[r2SCAN] double perovskite Ba2LuOsO6: cell volume = 572.0 Å³, number of atoms in the cell = 40, volume per atom = 14.30 Å³
[r2SCAN+rVV10] monoclinic In3AsTe3 (space group Cm): cell volume = 469.3 Å³, number of atoms in the cell = 14
[r2SCAN] Sr2GaGe (space group P21/m): cell volume = 238.9 Å³, number of atoms in the cell = 8
[r2SCAN+D3(BJ)] orthorhombic PtSO4 (space group Cmcm): cell volume = 273.7 Å³, number of formula units Z = 4
[r2SCAN] orthorhombic RhPtSb2 (space group Pnnm): cell volume = 159.7 Å³, number of atoms in the cell = 8
[HSE06] tetragonal ZnAl2Se4 (space group I-42m): cell volume (Z = 2) = 338.5 Å³
[r2SCAN] cubic Ti5SiN8 (space group F-43m): cell volume (Z = 4) = 582.9 Å³, volume per atom = 10.41 Å³
[HSEsol] tetragonal Cs3MnF7 (space group P4/mbm): cell volume = 424.2 Å³, number of atoms in the cell = 22
[r2SCAN] hexagonal LuTa2WB8 (space group P6/mmm): cell volume (Z = 1) = 112.8 Å³, volume per atom = 9.400 Å³
[r2SCAN] orthorhombic GeTaO4 (space group Pnna): cell volume (48 atoms) = 559.2 Å³
[r2SCAN] Hg2SiS4 (space group I-42m): cell volume (Z = 2) = 348.1 Å³
[r2SCAN] rhombohedral LaCo12B6 (space group R-3m): cell volume (hexagonal axes, 57 atoms) = 569.4 Å³
[PBE+D3(BJ)] InGaTe2 (space group P63mc): cell volume = 260.7 Å³, number of atoms in the cell = 8
[PBEsol] hexagonal NaRu3Si2 (space group P6/mmm): cell volume (6 atoms) = 94.79 Å³
[PET-OMat-S (machine-learned potential)] hexagonal KTlS2 (space group P-6m2): cell volume = 125.2 Å³, number of formula units Z = 1
[r2SCAN] orthorhombic Ta2BC (space group Cmcm): cell volume (Z = 4) = 181.1 Å³
[r2SCAN+rVV10] orthorhombic Ca2FeC (space group Immm): cell volume (Z = 2) = 193.3 Å³
[r2SCAN+rVV10] RbKNb2O6 (space group I4mm): cell volume (20 atoms) = 263.1 Å³
[PBE] trigonal LiGaS2 (space group P3m1): cell volume = 256.9 Å³, number of formula units Z = 3
[EAM (force field)] hexagonal Cu3Al (space group P63/mmc): cell volume = 92.59 Å³, number of formula units Z = 2
[r2SCAN] cubic Ra2CePdO6 (space group Fm-3m): cell volume (40 atoms) = 612.8 Å³, volume per atom = 15.32 Å³
[LDA] alpha-NiS: cell volume = 49.82 Å³, number of formula units Z = 2
[LDA] Bi2SbSe4 (space group Imma): cell volume (28 atoms) = 793.1 Å³
[r2SCAN] monoclinic Pd3PtBi4 (space group Cm): cell volume (16 atoms) = 344.2 Å³
[WC] hexagonal RuNbCN (space group P-6m2): cell volume (Z = 1) = 48.05 Å³
[optB86b-vdW] rhombohedral Zn2In2S5 (space group R3m): cell volume (hexagonal axes) = 597.2 Å³, number of atoms in the cell = 27
[PET-OMAD-S (machine-learned potential)] orthorhombic ZnCdAs4 (space group F222): cell volume = 545.2 Å³, number of formula units Z = 4, volume per atom = 22.72 Å³
[PW91] trigonal AuScSe2 (space group P3m1) (remark: doubtful: it relaxed to a cell whose proportions differ from the given one's by over 8%): cell volume (4 atoms) = 111.5 Å³
[r2SCAN] ZrZnAl2 (space group P4/mmm): cell volume (Z = 1) = 66.84 Å³
[r2SCAN+rVV10] orthorhombic MgHF (space group Pmn21): cell volume (Z = 2) = 62.64 Å³
[PET-OMat-S (machine-learned potential)] PbSe2 (space group Pnnm): cell volume = 197.2 Å³, number of atoms in the cell = 6, volume per atom = 32.87 Å³
[PBEsol] rhombohedral Rb2InBiCl6 (space group R3): cell volume (hexagonal axes, Z = 3) = 1026 Å³